Formula & Symmetry & Theory & Result \\
\hline
NaSbSe2 & #227 & r²SCAN+rVV10 & cell volume V (64 atoms) 1617 Å³; volume per atom 25.26 Å³ \\
ZrMoCo6 & #25 & SevenNet-l3i5 (machine-learned potential) & cell volume V (Z = 1) 100.2 Å³ \\
CaY2O4 & #227 & GGA-PBEsol & cell volume V (56 atoms) 869.6 Å³; volume per atom 15.53 Å³ \\
In2IBr & #38 & r²SCAN+rVV10 & cell volume V 270.7 Å³; number of formula units Z 2 \\
CaGe3S4 & #6 & r²SCAN+rVV10 & cell volume V (8 atoms) 165.2 Å³; volume per atom 20.65 Å³ \\
K8Sb2Se & #71 & r²SCAN & cell volume V 850.3 Å³; number of formula units Z 2 \\
Ru5NiAl6 & #65 & r²SCAN & cell volume V (Z = 2) 312.8 Å³; volume per atom 13.03 Å³ \\
Li2Al2SSe3 & #5 & rVV10+U & cell volume V 361.7 Å³; number of formula units Z 2; volume per atom 22.60 Å³ \\
CdHg3S4 & R3m & SevenNet-l3i5+D3(BJ) (machine-learned potential) & cell volume V (hexagonal axes, 24 atoms) 621.4 Å³ \\
Ti2Ru4AgAl3 & P4mm & GGA-PBEsol & cell volume V (10 atoms) 141.8 Å³ \\
SiSeS & #14 & B3LYP & cell volume V (12 atoms) 565.6 Å³ \\
PbGe8Si3 & P3m1 & r²SCAN & cell volume V (Z = 1) 280.3 Å³ \\
BaIrP & #198 & r²SCAN & cell volume V (12 atoms) 274.7 Å³ \\
NiRhPtZn & #119 & r²SCAN & cell volume V 106.2 Å³; number of atoms in the cell 8 \\
copper gallium ditelluride & #8 & r²SCAN & cell volume V (8 atoms) 220.1 Å³ \\
L12 VRh3 & - & MACE-MPA-0 (machine-learned potential) & cell volume V (Z = 1) 55.72 Å³ \\
T′-neodymium copper oxide & - & rVV10 & cell volume V (Z = 2) 197.8 Å³ \\
Ba3Bi2ThO9 & #164 & r²SCAN & cell volume V (Z = 1) 262.0 Å³; volume per atom 17.47 Å³ \\
distrontium germanide & #225 & r²SCAN & cell volume V 446.6 Å³; number of formula units Z 4 \\
Zr2NbN3 & P-6m2 & GGA-PBE & cell volume V (Z = 1) 70.76 Å³; volume per atom 11.79 Å³ \\
Ni2CuSn4 & #166 & PET-MAD-S 1.6 (machine-learned potential) & cell volume V (hexagonal axes, 21 atoms) 392.5 Å³ \\
Na4SiCN4 & C2/m & GGA-PBEsol & cell volume V (20 atoms) 284.3 Å³; volume per atom 14.21 Å³ \\
rock salt indium monophosphide & #225 & GFN1-xTB (tight binding) & cell volume V 160.6 Å³; number of atoms in the cell 8 \\
Ga3Te2Se & #8 & PBE+D3(BJ) & cell volume V 675.0 Å³; number of formula units Z 4 \\
Sc2Si5Sb3 & #12 & r²SCAN+rVV10 & cell volume V (80 atoms) 1891 Å³; volume per atom 23.64 Å³ \\
HfVN2 & #123 & MACE-MPA-0 (machine-learned potential) & cell volume V 41.93 Å³; number of formula units Z 1 \\
LaCuOTe & P4/nmm & GGA-PBEsol & cell volume V 156.9 Å³; number of formula units Z 2 \\
SO2Cl2 & Fdd2 & optB88-vdW & cell volume V (Z = 8) 828.0 Å³ \\
FeCd3In8Sn4As16 & #119 & r²SCAN+rVV10 & cell volume V (64 atoms) 1768 Å³ \\
magnesium molybdate & #2 & r²SCAN & cell volume V 130.8 Å³; number of atoms in the cell 12 \\
TaW2N3 & #155 & GGA-PBE & cell volume V (hexagonal axes) 190.5 Å³; number of formula units Z 3 \\
BaClF & F-43m & r²SCAN0 & cell volume V 324.1 Å³; number of formula units Z 4 \\